La$_{2}$AgP$_{2}$O (space group C2/m, No. 12), missing oxygen atom, growth conditions most conducive to defect formation by r2SCAN with HSE06 band edges (remark: further charges may be stable) -> energy of formation for net charge +2 with the electron chemical potential at the VBM 1.64 eV, energy of formation for net charge +1 with the electron chemical potential at the VBM 1.64 eV
LaSnSb$_{2}$ (space group P4/nmm, No. 129) by r2SCAN+rVV10 -> occupation n_5s per Sb atom 1.6, barycentre of the filled part of the Sb 5s band referenced to the Fermi energy -8.97 eV, occupation n_5p per Sb atom 3.3, barycentre of the filled part of the Sb 5p band referenced to the Fermi energy -2.34 eV
MgGe$_{2}$O$_{5}$ (space group P$\bar{1}$, No. 2), interstitial magnesium, growth conditions most conducive to defect formation by r2SCAN with HSE06 band edges (remark: further charges may be stable) -> energy of formation for net charge +2 with the electron chemical potential at the VBM -3.06 eV, energy of formation for net charge 0 with the electron chemical potential at the VBM 5.02 eV
V$_{2}$Ru (space group I4/mmm, No. 139), (101) surface plane, top layer V, then Ru by r2SCAN -> mean of the two principal surface stresses (tension positive) 2.5 N/m
Rb2Ga2Sb2Se (space group C2/m) by HSE06 -> calculated E$_{g}$^dir 0.80 eV, calculated electronic band gap E$_{g}$ with SOC included 0.44 eV, calculated min. direct gap (incl. SOC) 0.77 eV
AgZnTe$_{2}$ (space group Amm2, No. 38) by PET-OMAD-S (machine-learned potential) -> Hill shear modulus 9.32 GPa, VRH Young's modulus 26.30 GPa, max. Γ phonon freq. (computed cell) 183.2 cm-1, ΔE vs. I$\bar{4}$2d order -5.859 meV atom⁻¹, Poisson's ratio (Voigt–Reuss–Hill average) 0.411, polycrystalline longitudinal sound velocity 3.176 km/s
Ba$_{2}$TmPaS$_{6}$ (space group P2$_{1}$/c, No. 14) by r2SCAN+rVV10 shifted to the HSE06 gap -> refractive index at 589 nm at 15° to the c axis 2.52, refractive index at 589 nm for light polarized at 50° to a 2.53, n (E ∥ b, λ = 589 nm) 2.53
ordered In0.25Ga0.25Al0.5Sb (space group No. 115) by r2SCAN -> CBM effective mass 0.13 m_e
MgZn2P2 (space group P-3m1) by r2SCAN -> minimum Zn–P interatomic distance 2.40 Å, minimum Mg–P interatomic distance 2.76 Å
MgNiPdGa (space group F-43m) by r2SCAN -> intensity reflection coefficient at 450 nm 47 %, intensity reflection coefficient at 550 nm 47 %, intensity reflection coefficient at 633 nm 50 %, intensity reflection coefficient at 650 nm 53 %
Ca$_{3}$Ga$_{2}$Sn$_{2}$SiO$_{12}$ (space group I4$_{1}$/acd, No. 142) by r2SCAN -> minimum Si–O interatomic distance 1.64 Å, minimum Ga–O interatomic distance 1.85 Å, minimum Sn–O interatomic distance 2.03 Å, minimum Ca–O interatomic distance 2.37 Å
RbPt$_{2}$S$_{3}$ (space group R$\bar{3}$m, No. 166), holes in the valence band by HSE06 + spin-orbit coupling -> S at carrier concentration 1e+18 cm⁻³ and T = 300 K 694 uV/K, S at carrier concentration 1e+19 cm⁻³ and T = 300 K 495 uV/K, S at carrier concentration 1e+20 cm⁻³ and T = 300 K 298 uV/K, S at carrier concentration 1e+21 cm⁻³ and T = 300 K 104 uV/K
CaPtF$_{6}$ (01$\bar{1}$2)/CdTe (110) interface by r2SCAN+rVV10 -> work of separation 0.229 J m-2, shortest nearest-neighbour distance across the interface 2.44 Å, dipole-induced potential shift at the interface 0.173 eV
WZrTi$_{2}$N$_{4}$ (space group Pmm2, No. 25) by r2SCAN -> ρ(300 K) 50.8 μΩ·cm
Hf$_{3}$Pd$_{4}$Si$_{4}$ (space group Immm, No. 71) by r2SCAN -> atomic volume 15.9 Å³ per atom
Sc2Au3Ag (space group P4mm) by PBEsol -> atomic volume 17.9 Å³ per atom